Calculated properties

According to r2SCAN+DMFT at 600 K with no U on the anions and a fixed double counting, As₄Li₃Mn₄ [P4̄2m] (double counting: fixed, bands: r2scan, kelvin: 600, wavelength: 5000) has an Eg from paramagnetic DMFT optics of 0.0 eV, a reflectance at a wavelength of 5000 nm from dynamical mean-field theory of 62 %, a DMFT absorption coefficient at 5000 nm of 11.3 per μm, an optical spectral weight ratio SW_DMFT/SW_band (0.5 eV cutoff) of 39 %, a DMFT solar absorptance of a flat surface of 62 % and a daylight transmittance of a 10 nm film of the metal from dynamical mean-field theory of 46 %.
According to r2SCAN+DMFT at 600 K with no U on the anions, O₃SrV [C222₁] (double counting: following, bands: r2scan, kelvin: 600, wavelength: 5000) has an Eg from paramagnetic DMFT optics of 0.0 eV, a reflectance at a wavelength of 5000 nm from dynamical mean-field theory of 83 %, a DMFT absorption coefficient at 5000 nm of 21.4 per μm, an optical spectral weight ratio SW_DMFT/SW_band (0.5 eV cutoff) of 82 %, a DMFT solar absorptance of a flat surface of 74 % and a daylight transmittance of a 10 nm film of the metal from dynamical mean-field theory of 91 %.